DFT results

In2GaAl3As6 [P31m] by r2SCAN meta-GGA → lowest zone-center optical phonon frequency (negative if imaginary) 60.65 cm^-1
Br₆CsV [No. 12], in the CsVCl₆ lattice by PET-OMat-S (machine-learned potential) → lowest zone-center optical phonon frequency (negative if imaginary) 22.42 cm^-1
Ag4SiGeTe6 [Cm] by r2SCAN meta-GGA → lowest zone-center optical phonon frequency (negative if imaginary) 21.40 cm^-1
Ir2InSn [P4/mmm] by PET-OMAD-S (machine-learned potential) → lowest zone-center optical phonon frequency (negative if imaginary) 65.11 cm^-1
Si3Ge2Sn [I-4m2], -2.4% uniaxial strain along [001] by GGA-PBEsol → lowest zone-center optical phonon frequency (negative if imaginary) 59.09 cm^-1, orientation-averaged phonon thermal conductivity at 300 K 22.51 W/mK, lattice thermal conductivity κ⊥ (normal to c) at 300 K 26.67 W/mK, average lattice thermal conductivity of the isotopically pure crystal at 300 K 24.57 W/mK
Ir₂LaTa₂ [No. 139] by PET-MAD-S 1.6 (machine-learned potential) → lowest zone-center optical phonon frequency (negative if imaginary) 79.08 cm^-1
ordered Cd₀.₅Mg₀.₅S₀.₂₅Se₀.₇₅ [No. 156] by GGA-PBEsol → lowest zone-center optical phonon frequency (negative if imaginary) 30.83 cm^-1
1T-TiS2 [P-3m1], +2% uniaxial strain along [11-20] by rVV10 → lowest zone-center optical phonon frequency (negative if imaginary) 89.80 cm^-1
CCl₂La₂ [No. 164] by r2SCAN+D3(BJ) → lowest zone-center optical phonon frequency (negative if imaginary) -99.62 cm^-1
ordered Ga₀.₅In₀.₅As₀.₅P₀.₂₅Sb₀.₂₅ [No. 3] by SevenNet-l3i5 (machine-learned potential) → lowest zone-center optical phonon frequency (negative if imaginary) 55.73 cm^-1
AgInLa₆Zn₄ [No. 139] by GGA-PBEsol → lowest zone-center optical phonon frequency (negative if imaginary) 26.80 cm^-1
Ti2Ge5C7 [R3m], -2.4% biaxial strain in the (0001) plane by GGA-PBEsol → lowest zone-center optical phonon frequency (negative if imaginary) 42.23 cm^-1
Br₃ClGeK₂ [No. 71], in the Rb₂GeClBr₃ lattice by MACE-MPA-0 (machine-learned potential) → lowest zone-center optical phonon frequency (negative if imaginary) -125.4 cm^-1
Ti5WSb2 [P-4m2] by PET-OMat-S (machine-learned potential) → lowest zone-center optical phonon frequency (negative if imaginary) 90.01 cm^-1
As₂CuGe [No. 122] by GGA-PBEsol → lowest zone-center optical phonon frequency (negative if imaginary) 68.14 cm^-1
LaPt2Zn2 [P4/mmm] by GGA-PBEsol → lowest zone-center optical phonon frequency (negative if imaginary) 73.19 cm^-1, ρph(300 K) in the ab plane 15.63 uOhm cm, phonon-limited electrical resistivity ρc at 300 K 38.17 uOhm cm, electron-phonon coupling constant λ 0.485, electronic MFP λe (T = 300 K) 6.762 nm